Calculations on Ba3GaSe4Cl (space group Pnma) with r2SCAN+rVV10 yield an E$_{f}$ of -2.1 eV atom⁻¹. Calculations on Cs$_{3}$H$_{3}$O$_{8}$P$_{2}$ (space group Cm) with r2SCAN yield an E$_{f}$ of -2.1 eV atom⁻¹. With r2SCAN+rVV10, we obtain for BrGaIMgTe (space group R3m) an E$_{f}$ of -1.0 eV atom⁻¹. Calculations on intermetallic NbW$_{3}$Mo$_{6}$ (space group Amm2) with r2SCAN yield an E$_{f}$ of 0.0 eV atom⁻¹. With PET-OMat-S+D3(BJ) (machine-learned potential), we obtain for calcium mercury zinc telluride (Ca$_{3}$HgZn$_{2}$Te$_{6}$) (space group P3m1) an E$_{f}$ of -0.7 eV atom⁻¹. Calculations on monoclinic SbAlCl6 (space group C2/m, No. 12) with PET-OMat-S+D3(BJ) (machine-learned potential) yield an E$_{f}$ of -1.5 eV atom⁻¹. With r2SCAN, we obtain for americium silicide (Am$_{3}$Si$_{4}$) (space group Immm) an E$_{f}$ of -0.6 eV atom⁻¹. Calculations on spinel magnesium manganite (space group I4$_{1}$/amd) with revTPSS yield an E$_{f}$ of -2.0 eV atom⁻¹. Calculations on ordered PtSi$_{0.25}$Ge$_{0.75}$ (space group Pmm2) with SOGGA yield an E$_{f}$ of 0.4 eV atom⁻¹. Calculations on O$_{12}$P$_{3}$RbTi$_{2}$ (space group R$\bar{3}$c) with LDA yield an E$_{f}$ of -2.9 eV atom⁻¹. Calculations on antifluorite magnesium plumbide with PET-MAD (a learned potential that was trained on r2SCAN), at its own relaxed structure and not DFT's yield an E$_{f}$ of -0.2 eV atom⁻¹. In experiments on it, the formation enthalpy is -52.72 kJ/mol (antifluorite, 300 K). With r2SCAN+U, we obtain for potassium titanium vanadium fluoride (KTiVF$_{6}$) (space group C2/c) an E$_{f}$ of -3.3 eV atom⁻¹. With r2SCAN, we obtain for intermetallic LaPt$_{2}$Al (space group P6$_{3}$/mmc) an E$_{f}$ of -1.2 eV atom⁻¹. Calculations on thallium magnesium plutonium oxide (Tl$_{2}$MgPu$_{3}$O$_{12}$) (space group C2/m) with r2SCAN yield an E$_{f}$ of -2.2 eV atom⁻¹. Calculations on magnesium aluminum antimonide (MgAlSb) (space group P3m1) with r2SCAN+rVV10 yield an E$_{f}$ of -0.3 eV atom⁻¹. Calculations on In4PSb3 (space group Amm2) with AM05 (remark: doubtful: it includes the strain energy of another functional's geometry) yield an E$_{f}$ of -0.1 eV atom⁻¹. With MACE-MPA-0 (a learned potential that was trained on PBE), at its own relaxed structure and not DFT's, we obtain for YAu3 (space group Pmmn) an E$_{f}$ of -0.7 eV atom⁻¹. Calculations on Sr2Ag2US6 (space group C2/m) with r2SCAN+rVV10 yield an E$_{f}$ of -1.4 eV atom⁻¹. With r2SCAN+U+rVV10, we obtain for rubidium tetrachloromanganate(II) (space group I4/mmm) an E$_{f}$ of -2.0 eV atom⁻¹. With r2SCAN, we obtain for Sc2Ta3Ge4 (space group P21/c) an E$_{f}$ of -0.7 eV atom⁻¹. With BEEF-vdW, we obtain for intermetallic HfZr$_{2}$Pt$_{3}$Zn$_{3}$ (space group Amm2) an E$_{f}$ of -0.8 eV atom⁻¹. With r2SCAN, we obtain for intermetallic ScCu$_{9}$In$_{2}$ (space group R$\bar{3}$m) an E$_{f}$ of -0.1 eV atom⁻¹. Calculations on As$_{2}$Cu$_{2}$MnO$_{8}$Zn (space group C2/m) with r2SCAN yield an E$_{f}$ of -1.3 eV atom⁻¹. Calculations on Li2YTl (space group Fm-3m) with r2SCAN yield an E$_{f}$ of -0.3 eV atom⁻¹.